Computed values

KSiF5 [Imm2]
functional: r²SCAN
cell volume V: 234.4 Å³
number of atoms in the cell: 14

L21 AlFeCo$_{2}$
functional: CHGNet 0.3.0 (machine-learned potential)
cell volume V: 185.3 Å³
number of atoms in the cell: 16

RuTi$_{35}$Hf$_{12}$ [Pm]
functional: r²SCAN
cell volume V (48 atoms): 887.5 Å³
volume per atom: 18.49 Å³

VHf$_{2}$AlO$_{8}$ [I$\bar{4}$]
functional: PET-MAD-S 1.6 (machine-learned potential)
cell volume V (Z = 2): 245.9 Å³

green phase CuGd$_{2}$BaO$_{5}$
functional: r2SCAN+D3
cell volume V: 502.2 Å³
number of formula units Z: 4

PbO [Aem2]
functional: r2SCAN+rVV10
cell volume V (24 atoms): 455.3 Å³

GaB$_{3}$As$_{2}$Sb$_{2}$ [P3m1]
functional: GGA-PBEsol
cell volume V: 143.5 Å³
number of formula units Z: 1

InCo$_{8}$Mn$_{4}$Ge$_{3}$ [Pm$\bar{3}$m]
functional: r²SCAN
cell volume V: 190.1 Å³
number of formula units Z: 1

Cu$_{4}$Pt$_{3}$ [R3m]
functional: r²SCAN
cell volume V (hexagonal axes): 281.7 Å³
number of atoms in the cell: 21
volume per atom: 13.42 Å³

Ti [P6/mmm]
functional: GGA-PBEsol
cell volume V (3 atoms): 49.34 Å³

δ-TiH2 [Fm-3m]
functional: GGA-PBEsol
cell volume V: 83.78 Å³
number of formula units Z: 4

CoIrMnGe [F$\bar{4}$3m]
functional: HSE
cell volume V (16 atoms): 212.0 Å³

ZnLaBaTe$_{3}$ [Pnma]
functional: r2SCAN+rVV10
cell volume V: 786.2 Å³
number of atoms in the cell: 24

MoTi$_{2}$Te$_{2}$S$_{4}$ [P2$_{1}$/m]
functional: r2SCAN+rVV10
cell volume V: 388.4 Å³
number of atoms in the cell: 18

Ag2CdGeSe3Te [Cm]
functional: SOGGA
cell volume V: 425.7 Å³
number of atoms in the cell: 16

SnCu$_{3}$O$_{5}$ [P6$_{3}$/mmc]
functional: r2SCAN+rVV10
cell volume V (18 atoms): 206.3 Å³